* Ba3Rh2Al3 in Pnma: r2SCAN Ba 5p PDOS per atom integrated over occupied states 5.9, Ba 5p-band center vs. EF (occupied states) -13.92 eV, Rh 4d PDOS per atom integrated over occupied states 8.7, Rh 4d-band center vs. EF (occupied states) -2.33 eV, Al 3p PDOS per atom integrated over occupied states 2.4, Al 3p-band center vs. EF (occupied states) -2.01 eV
* Cs2IrOCl5 in Cmcm: r2SCAN+rVV10 Cl 3p PDOS per atom integrated over occupied states 5.5, centre of gravity of the occupied Cl 3p states with respect to the top of the valence band -2.04 eV